DFT results

Calculations on LuB$_{3}$O$_{6}$ [Pca2$_{1}$, orthorhombic] with DFT (r2SCAN) yield a cell volume V (40 atoms) of 334.0 Å³. Calculations on Al$_{3}$GaInB$_{3}$N$_{8}$ [Pm, monoclinic] with DFT (PBEsol) yield a cell volume V (Z = 1) of 147.8 Å³ and a volume per atom of 9.239 Å³. Calculations on hcp Li [P63/mmc] with DFT (r2SCAN) yield a cell volume V of 41.91 Å³, a number of atoms in the cell of 2 and a volume per atom of 20.95 Å³. Calculations on TaZrSi$_{2}$PS [P4/nmm, tetragonal] with DFT (r2SCAN) yield a cell volume V (12 atoms) of 193.6 Å³ and a volume per atom of 16.13 Å³.